First-principles data

- ZnCuSi2O6 (Cm): PBEsol unit-cell volume 194.8 Å³, number of formula units Z 2
- WZn2MgN4 (I-42m): PET-MAD-S 1.6 (machine-learned potential) volume of the unit cell (16 atoms) 197.3 Å³
- Zr2Si2AsTe (P4mm): r²SCAN+rVV10 unit cell volume 116.3 Å³, number of formula units Z 1
- tetragonal rutile SnO2: r²SCAN unit cell volume 72.54 Å³, number of atoms in the cell 6, volume per atom 12.09 Å³
- VTiNb2S2O6 (Amm2): r²SCAN conventional cell volume (Z = 2) 307.9 Å³
- Hf2Si (P-62m): SevenNet-0 (machine-learned potential) unit cell volume (9 atoms) 172.0 Å³
- Ni2CoFe (Fm-3m): MACE-MPA-0 (machine-learned potential) unit cell volume (16 atoms) 182.6 Å³
- GaAuO2 (P63/mmc): PBE cell volume V 100.4 Å³, number of formula units Z 2
- YTeCl (Pmmn): r²SCAN unit cell volume (6 atoms) 206.7 Å³
- Ga3AlSe2S2 (P3m1): rev-vdW-DF2 volume of the conventional unit cell (8 atoms) 186.6 Å³, volume per atom 23.32 Å³
- InZnTe2Br (I-42d): r²SCAN+rVV10 cell volume V 1286 Å³, number of atoms in the cell 40, volume per atom 32.15 Å³
- GaCl (Cmcm): HSE06+D3(BJ) (remark: doubtful: it relaxed to a cell whose proportions differ from the given one's by over 8%) cell volume 199.5 Å³, number of atoms in the cell 8
- GdCu18In9Ga8O36 (P3m1): r²SCAN unit cell volume (72 atoms) 900.7 Å³
- PtPd7Zr4Mg4 (Cm): HSE06 unit-cell volume (Z = 2) 570.6 Å³
- Al5P3AsSb (R3m): HSE06 unit-cell volume (hexagonal axes) 677.9 Å³, number of atoms in the cell 30
- Rh4TiZrHf6 (I4mm): mBEEF cell volume (24 atoms) 427.2 Å³, volume per atom 17.80 Å³
- Al3Pd2Ce (P6/mmm): r²SCAN cell volume 108.7 Å³, number of formula units Z 1
- Ir4Mn2P (I4/mmm): r²SCAN cell volume V 196.1 Å³, number of formula units Z 2, volume per atom 14.01 Å³
- In2Ag2GeSe6 (Cc): PBEsol unit-cell volume 1125 Å³, number of atoms in the cell 44
- SnZrSrBaO6 (P42/mmc): PBEsol unit cell volume 279.7 Å³, number of atoms in the cell 20
- SnRh (P63/mmc): r²SCAN unit cell volume 76.16 Å³, number of formula units Z 2, volume per atom 19.04 Å³
- NbHf3C4 (R-3m): r²SCAN conventional cell volume (hexagonal axes) 291.6 Å³, number of atoms in the cell 24
- AlCs2H3F2 (Amm2): PBEsol cell volume V 316.4 Å³, number of atoms in the cell 16, volume per atom 19.77 Å³
- ZrMg2S3O (Cm): PBEsol volume of the unit cell (Z = 2) 290.6 Å³, volume per atom 20.75 Å³
- Nb2Ni9Zn (P-3m1): PBEsol unit cell volume (12 atoms) 138.8 Å³
- Zn2Ga2N2SO (Pm): r²SCAN volume of the conventional unit cell 107.3 Å³, number of formula units Z 1
- Cu5Ge (P2/m): HSE06 volume of the unit cell 74.84 Å³, number of formula units Z 1, volume per atom 12.47 Å³
- chalcopyrite MgGeAs2: r²SCAN unit cell volume (16 atoms) 394.6 Å³, volume per atom 24.66 Å³
- NiIrTa (P63/mmc): LAK unit-cell volume (Z = 2) 86.49 Å³, volume per atom 14.41 Å³
- TiN: PBE cell volume (8 atoms) 76.68 Å³
- GaZrHf (P4/nmm): HSE06 cell volume 123.8 Å³, number of formula units Z 2, volume per atom 20.63 Å³
- Al4P3N (P-43m): PBE cell volume V (Z = 1) 143.5 Å³, volume per atom 17.94 Å³